{"compound": "SrHgPaBr6", "space_group": "P-31c", "method": "HSE06", "calculated smallest direct band-gap energy E_g,dir [eV]": 2.74}
{"compound": "ZrMn6AlSn5", "space_group": "P-6m2", "method": "r²SCAN", "rigidity modulus [GPa]": 58.4, "modulus of elasticity in tension [GPa]": 138, "Poisson's ratio ν": 0.18, "crystallographic density D_x [g/cm^3]": 7.34, "bulk modulus (K) [GPa]": 71.6, "universal anisotropy index A^U": 0.04}
{"compound": "LiGdO2", "space_group": "Pnma", "method": "r²SCAN", "total magnetic moment per atom [Bohr magnetons per atom]": 0.0}
{"compound": "Fe3Co2Ni", "space_group": "P4mm", "method": "PBEsol", "remark": "without LO-TO splitting", "top zone-centre optical mode [1/cm]": 316}
{"compound": "Ca2IrPt3Al4", "space_group": "P-4m2", "method": "r²SCAN", "Im ε_inter at ħω = 0.5 eV": 71, "Im ε_inter at ħω = 0.75 eV": 61, "Im ε_inter at ħω = 1 eV": 40, "Im ε_inter at ħω = 1.25 eV": 32, "Im ε_inter at ħω = 1.5 eV": 28, "Im ε_inter at ħω = 2 eV": 16}
{"compound": "Tl2Np2O7", "space_group": "C2/m", "method": "r²SCAN+U", "NN Np–O separation [angstrom]": 1.82, "NN Tl–O separation [angstrom]": 2.61}
{"compound": "ScPd2Zn", "space_group": "P4/mmm", "method": "r²SCAN", "elastic constant C11 [GPa]": 168, "elastic constant C12 [GPa]": 136, "elastic constant C13 [GPa]": 91.1, "elastic constant C33 [GPa]": 254, "elastic constant C44 [GPa]": 47.5, "elastic constant C66 [GPa]": 83.3}
{"compound": "ordered Hf0.5Ti0.5O2", "space_group": "P-1", "system": "H interstitial defect (H_i)", "method": "r²SCAN with HSE06 band edges", "remark": "further charges may be stable", "unpaired electron number in the q = +1 state": 0.00, "unpaired electron number in the q = 0 state": 1}
{"compound": "BaLa2O4", "space_group": "Pnma", "system": "conduction electrons", "method": "r²SCAN+SOC", "peak τ-scaled power factor σS²/τ at 300 K [×10¹⁰ W/(m K² s)]": 4.3, "peak τ-scaled power factor σS²/τ at 600 K [×10¹⁰ W/(m K² s)]": 11, "peak τ-scaled power factor σS²/τ at 900 K [×10¹⁰ W/(m K² s)]": 17}
{"compound": "YSc2AlN4", "space_group": "R-3m", "system": "external pressure of 9 GPa", "method": "PET-OMat-S (machine-learned potential)", "lowest optical phonon frequency at Γ (imaginary shown as negative) [1/cm]": 142.8}
{"compound": "Sr4As2O", "space_group": "I4/mmm", "system": "Sr self-interstitial (Sr_i)", "method": "r²SCAN+rVV10 with HSE06 band edges", "remark": "further charges may be stable", "E(+2/+1) - E_VBM [eV]": 1.81, "E_CBM - E(+2/+1) [eV]": 0.02, "E_CBM - E(+1/0) [eV]": 0.01}
{"compound": "KBePO4", "space_group": "Pna21", "system": "N substituting for O (N_O), 4a (0.25, 0.04, 0.23)", "method": "HSE06", "E(+2/+1) - E_VBM [eV]": 0.44, "E_CBM - E(+2/+1) [eV]": 6.77, "E(+1/0) - E_VBM [eV]": 1.21, "E_CBM - E(+1/0) [eV]": 6.00, "E(0/−1) - E_VBM [eV]": 3.12, "E_CBM - E(0/−1) [eV]": 4.08}
{"compound": "NiIr2Pd", "space_group": "R-3m", "method": "r²SCAN", "real part of the dielectric constant at a wavelength of 633 nm": -24, "imaginary part of the dielectric function at 633 nm": 23}
{"compound": "Sc2ZrN3", "space_group": "P-3m1", "system": "(10-10) slab, 5.5-Å-thick slab", "method": "optB88-vdW", "work function Φ [eV]": 3.3}
{"compound": "LiCu2Pd2In", "space_group": "Imm2", "system": "1 + 1 superlattice", "method": "TM", "calculated bandgap [eV]": 0.0}
{"compound": "YMg2Pd9", "space_group": "R-3m", "method": "r²SCAN", "unscreened Drude plasma energy [eV]": 3.82, "minimum Drude plasma frequency over polarization directions [eV]": 3.15, "lowest plasmon frequency [eV]": 8.68, "plasmonic figure of merit −ε′/ε″ at 633 nm": 0.53, "solar absorptance of an opaque sample [%]": 33, "T_vis of a 10 nm film [%]": 27}
{"compound": "CsC4O3N2H4Br", "space_group": "P21/c", "method": "r²SCAN", "crystallographic density D_x [g/cm^3]": 2.59, "decomposition energy ΔE_d (compound minus competing phases) [meV atom⁻¹]": 80, "cohesive energy of the solid [eV atom⁻¹]": 4.77}
{"compound": "Y2Co3Si5", "space_group": "C2/c", "method": "r²SCAN", "elastic constant C44 [GPa]": 100, "elastic constant C55 [GPa]": 87.1, "elastic constant C66 [GPa]": 114, "elastic constant C15 [GPa]": 9.0, "elastic constant C25 [GPa]": 0.5, "elastic constant C35 [GPa]": 3.5}
{"compound": "CsCl-type CsBr", "space_group": "Pm-3m", "method": "r²SCAN+rVV10", "average Cs vibrational frequency ω_av [1/cm]": 56, "average Br vibrational frequency ω_av [1/cm]": 76}
{"compound": "SbAlCl6", "space_group": "C2/m", "system": "+1% biaxial strain in the (010) plane", "method": "HSE06+D3", "calculated bandgap [eV]": 4.6}
{"compound": "NiCuBi", "space_group": "P4/nmm", "method": "r²SCAN", "real part of the dielectric constant at a wavelength of 633 nm": -0.44, "imaginary part of the dielectric function at 633 nm": 23}
{"compound": "monoclinic MnGeO3", "method": "r²SCAN+U", "average on-site force constant of Mn [N/m]": 137, "average on-site force constant of Ge [N/m]": 560, "average on-site force constant of O [N/m]": 245}
{"compound": "Li2MgGeTe4", "space_group": "I-4", "system": "(001)-plane biaxial strain: +2%, cell clamped out of plane", "method": "HSE06", "calculated bandgap [eV]": 1.9}
{"compound": "BaTi2F10", "space_group": "C2/c", "system": "Nb on Ti's site", "method": "r²SCAN with HSE06 band edges", "remark": "further charges may be stable", "ZPL for capture of a valence-band hole (initial charge state 0) [eV]": 5.16, "relaxation energy for hole capture in charge state 0 [eV]": 0.86, "avg. phonon energy (h⁺ capture at q = 0) [meV]": 69, "lower limit of the Huang-Rhys parameter for hole capture at q = 0": 12.4, "luminescence band maximum for radiative capture of a hole by the defect with charge 0 [eV]": 4.30}
{"compound": "m-Li2ZrO3", "system": "conduction electrons", "method": "r²SCAN+SOC", "peak τ-scaled power factor σS²/τ at 300 K [×10¹⁰ W/(m K² s)]": 9.0, "peak τ-scaled power factor σS²/τ at 600 K [×10¹⁰ W/(m K² s)]": 26, "peak τ-scaled power factor σS²/τ at 900 K [×10¹⁰ W/(m K² s)]": 44}
{"compound": "Rb3AuPb4", "space_group": "Pmmn", "method": "r²SCAN shifted to the HSE06 gap", "refractive index at 589 nm for light polarized along a": 3.26, "b-axis refractive index at 589 nm": 3.91, "refractive index at 589 nm for light polarized along c": 4.01}
{"compound": "VNi15Sb4", "space_group": "P4/mmm", "method": "r²SCAN+SOC", "magnetic anisotropy energy density [MJ/m³]": 0.19, "magnetic polarization J (spin only) [T]": 0.10}
{"compound": "Pt2MnAl", "space_group": "P4/mmm", "method": "r²SCAN", "⟨q_Bader⟩(Pt) [e]": -1.56, "⟨q_Bader⟩(Mn) [e]": 0.93, "⟨q_Bader⟩(Al) [e]": 2.20}
{"compound": "Pt3Au", "space_group": "Pm-3m", "method": "r²SCAN", "compression modulus [GPa]": 240}
{"compound": "Rb2Np2SnSe6", "space_group": "C2/m", "method": "r²SCAN+rVV10", "⟨V_Bader⟩(Rb) [Å3]": 29.5, "⟨V_Bader⟩(Np) [Å3]": 20.6, "⟨V_Bader⟩(Sn) [Å3]": 24.2, "⟨V_Bader⟩(Se) [Å3]": 38.1}
{"compound": "TaNiGa", "space_group": "F-43m", "system": "temperature: 300", "method": "r²SCAN", "maximum directional lattice thermal conductivity at 300 K from the Boltzmann transport equation with r2SCAN [W/m·K]": 27.50, "isotopically pure average lattice thermal conductivity at 300 K (r2SCAN, BTE) [W/m·K]": 27.97, "four-phonon scattering rate of heat-carrying phonons normalized to their total rate at 300 K (Boltzmann equation, r2SCAN functional) [%]": 3.9, "thermal-conductivity-weighted median phonon mean free path at 300 K from r2SCAN BTE calculations [nm]": 161.6, "κ_L along a at 300 K (BTE, r2SCAN) [W/m·K]": 27.50, "lattice thermal cond. κ_latt ∥ b (T = 300 K, r2SCAN, Boltzmann eq.) [W/m·K]": 27.50}
{"compound": "SrAgGa2Si", "space_group": "Imm2", "method": "r²SCAN", "EFG V_zz (Sr) [×10²¹ V/m²]": 1.88, "Sr-site field-gradient asymmetry parameter": 0.10, "magnitude of e²qQ/h at the Sr site [MHz]": 13.9, "highest NQR transition frequency for Sr [MHz]": 2.31, "EFG V_zz (Ag) [×10²¹ V/m²]": -6.28, "Ag-site field-gradient asymmetry parameter": 0.71}